First-principles data

Pd4 Sc1 Ti1 (space group Cmcm) | r²SCAN | E_above_hull: 45 meV/atom | energy of cohesion: 4.92 eV/atom | density of states at the Fermi energy: 0.54 per eV per atom | Sommerfeld parameter γ from the bare DOS at E<sub>F</sub>: 7.62 mJ/(mol K²) | D<sub>calc</sub>: 9.11 g/cc
Mg8IrCu2 (space group C2/m) | r²SCAN | E_above_hull: 71 meV/atom | energy of cohesion: 2.72 eV/atom | density of states at the Fermi energy: 0.34 per eV per atom | Sommerfeld parameter γ from the bare DOS at E<sub>F</sub>: 8.8 mJ/(mol K²) | D<sub>calc</sub>: 4.28 g/cc | ΔH<sub>f</sub> (incl. SOC): -0.112 eV/atom
Ca1 Ga4 Pt2 Y1 (space group Amm2) | r²SCAN | E_above_hull: 8 meV/atom | energy of cohesion: 4.54 eV/atom | density of states at the Fermi energy: 0.40 per eV per atom | Sommerfeld parameter γ from the bare DOS at E<sub>F</sub>: 7.60 mJ/(mol K²) | D<sub>calc</sub>: 8.92 g/cc | ΔH<sub>f</sub> (incl. SOC): -0.918 eV/atom
Co1 Ge2 Rh1 (space group Pmc2<sub>1</sub>) | r²SCAN | E_above_hull: 25 meV/atom | energy of cohesion: 4.79 eV/atom | density of states at the Fermi energy: 0.24 per eV per atom | Sommerfeld parameter γ from the bare DOS at E<sub>F</sub>: 2.28 mJ/(mol K²) | D<sub>calc</sub>: 9.08 g/cc